First-principles data

We ran r2SCAN meta-GGA on GeZrO4 (R-3m) and found that its volume of the unit cell (hexagonal axes) is 362.1 Å³, its number of formula units Z is 6 and its volume per atom is 10.06 Å³.